r²SCAN+U shifted to the HSE06 gap gives Ti₂Sr₂O₅ (space group Cc, No. 9) a theoretical optical absorption onset relative to Eg of 0.27 eV, a direct absorption onset at α = 10 μm⁻¹ of 2.26 eV, a direct absorption coefficient at 589 nm of 4.4 per μm and an ideal PCE at 0.5 μm absorber thickness (direct transitions only) of 24.7 %. r²SCAN predicts that Li₃ClI₂ (space group Imm2, No. 44) (+1.5% equibiaxial strain in (001), other strain components zero) has a lowest ω_opt(Γ) (< 0 if imaginary) of 46.76 cm-1, an average high-frequency dielectric constant of 2.855 and a n∞ (orientational average) of 1.690. r²SCAN gives Mn2AsTe (space group P-6m2) a d ln M/d ln V of 0.43 and an incompressibility K of 63.9 GPa. r²SCAN+rVV10 gives amorphous tantalum tungsten germanium oxide (W/(Ta+W+Ge) = 0.25, Ge/(Ta+W+Ge) = 0.19) (remark: a learned potential made the glass) a harmonic specific heat at 500 K of 0.379 J/(g K) and a harmonic specific heat at 600 K of 0.394 J/(g K).